With DFT-PBEsol, we obtain for Co5Ag3 (Imm2, orthorhombic) a magnetization M of 1.06 μB/atom.